Calculated properties

- Tc₂OsC (space group P-6m2): linear response in PBEsol, with spin-orbit coupling electron-phonon coupling λ, with spin-orbit coupling 0.38